First-principles data

ZnAu2(SO4)4 (Fdd2); r2SCAN; volume per atom: 13.7 A^3/atom
ZrAu5 (P-62m); r2SCAN; volume per atom: 18.1 A^3/atom